Simulation summary

* HfZrSi$_{2}$ (hafnium zirconium silicide) [P4/mmm]: LDA density of states N(E) averaged over approximately E$_{F}$ ± 0.2 eV 0.249 states/eV per atom, average Fermi velocity 3.811 10⁵ m/s
* TaRu$_{3}$ intermetallic [Pmm2]: revTPSS density of states N(E) averaged over approximately E$_{F}$ ± 0.2 eV 0.958 states/eV per atom, average Fermi velocity 3.726 10⁵ m/s
* CrAg$_{3}$ intermetallic [Pm$\bar{3}$m]: PBEsol density of states N(E) averaged over approximately E$_{F}$ ± 0.2 eV 0.347 states/eV per atom, average Fermi velocity 7.096 10⁵ m/s, spin polarization near E$_{F}$ -21.34 %, max. atomic spin moment m$_{s}$ 3.784 μB
* TaNb$_{2}$Cr$_{2}$Mo intermetallic [Cmmm], (010) plane strained biaxially by +2.4%: PBEsol density of states N(E) averaged over approximately E$_{F}$ ± 0.2 eV 0.802 states/eV per atom, total energy per atom referenced to zero strain 16.70 meV/atom, mean in-plane normal stress in the tension-positive convention 6.992 GPa